First-principles data

compound  symmetry  theory  result
PbSnSSe  R3m  DFT-PBE  volume of the unit cell (hexagonal axes, Z = 3) 327.9 Å³
P₅SeY₆  C2/m, monoclinic  DFT (r2SCAN)  volume of the unit cell (24 atoms) 553.4 Å³
Ti3Ta3Al2C4  P-3m1  PET-MAD-S 1.6 (machine-learned potential)  volume of the unit cell (Z = 1) 155.8 Å³
Al₂Ge₂Se₅  P3̄m1, trigonal  rVV10  volume of the unit cell 206.0 Å³; number of formula units Z 1
CoNi  Pmma  DFT (r2SCAN)  volume of the unit cell 42.52 Å³; number of atoms in the cell 4
SnSiO4  Cmmm  DFT-PBE  volume of the unit cell 123.6 Å³; number of formula units Z 2; volume per atom 10.30 Å³
Ba₂O₂Sc₂Te₃  C2/m, monoclinic  DFT-PBEsol  volume of the unit cell 464.5 Å³; number of atoms in the cell 18
Ca2MnTaO6  P21/c  DFT-PBE  volume of the unit cell (Z = 2) 237.6 Å³
Nb₂Ru₃Ti  P4/mmm, tetragonal  DFT (r2SCAN)  volume of the unit cell 91.73 Å³; number of atoms in the cell 6; volume per atom 15.29 Å³
CTa  P6₃/mmc, hexagonal  DFT (r2SCAN)  volume of the unit cell (Z = 6) 133.1 Å³
BaO₃Ta  P6₃/mmc, hexagonal  DFT (r2SCAN)  volume of the unit cell (Z = 6) 423.9 Å³
CuAgGe2P2S2  Pm  PET-MAD-S 1.6 (machine-learned potential)  volume of the unit cell 162.0 Å³; number of formula units Z 1; volume per atom 20.25 Å³
Br₂IRb  P6₃/mmc, hexagonal  vdW-DF3-opt1  volume of the unit cell 408.7 Å³; number of formula units Z 2
GeSn₂Te₃  P3̄m1, trigonal  DFT-PBEsol  volume of the unit cell 174.5 Å³; number of atoms in the cell 6; volume per atom 29.09 Å³
B₂Mn  P6/mmm, hexagonal  DFT-PBEsol  volume of the unit cell (3 atoms) 22.23 Å³
Ba₂Cu  P3̄m1, trigonal  PET-OMAD-S (machine-learned potential)  volume of the unit cell (Z = 1) 134.5 Å³
CoGeNaO₄  P2/m, monoclinic  DFT (r2SCAN)  volume of the unit cell 76.16 Å³; number of atoms in the cell 7
Ba₈O₂₄Ta₇  P3m1, trigonal  DFT (r2SCAN)  volume of the unit cell (39 atoms) 563.2 Å³; volume per atom 14.44 Å³
GaInO3  R32  DFT (r2SCAN)  volume of the unit cell (hexagonal axes) 336.5 Å³; number of atoms in the cell 30; volume per atom 11.22 Å³
CoCu₃  Pmmm, orthorhombic  DFT-PBEsol  volume of the unit cell 44.72 Å³; number of formula units Z 1
S₃SeVW  P3m1, trigonal  r2SCAN+D3(BJ)  volume of the unit cell (Z = 2) 219.6 Å³
Se₂Te₂TiZr  P3m1, trigonal  rVV10  volume of the unit cell 162.0 Å³; number of atoms in the cell 6; volume per atom 27.01 Å³
LiRhSnZr  F4̄3m, cubic  BEEF-vdW  volume of the unit cell (Z = 4) 273.4 Å³
HgZn5S4Te2  Cm  DFT-PBEsol  volume of the unit cell (24 atoms) 549.7 Å³; volume per atom 22.90 Å³
GeO₄V  Cmmm, orthorhombic  DFT-PBEsol  volume of the unit cell (Z = 2) 115.1 Å³
Ir₁₁La₄  C2/m, monoclinic  DFT (r2SCAN)  volume of the unit cell (30 atoms) 563.4 Å³; volume per atom 18.78 Å³
AlN₄Sc₃  Cmmm, orthorhombic  CHGNet 0.3.0 (machine-learned potential)  volume of the unit cell 171.9 Å³; number of atoms in the cell 16
Mg₄Pd₇Si₆  Im3̄m, cubic  DFT (r2SCAN)  volume of the unit cell (34 atoms) 521.6 Å³
Ga7N2P4As  R3m  DFT-PBEsol  volume of the unit cell (hexagonal axes) 750.6 Å³; number of formula units Z 3; volume per atom 17.87 Å³
HgS₂Zn  P3m1, trigonal  PET-OMat-S (machine-learned potential)  volume of the unit cell (4 atoms) 93.68 Å³; volume per atom 23.42 Å³
BiF₆Sb  Amm2, orthorhombic  MS2  volume of the unit cell 222.5 Å³; number of formula units Z 2
rhombohedral GeSe  -  rev-vdW-DF2  volume of the unit cell (hexagonal axes) 138.9 Å³; number of atoms in the cell 6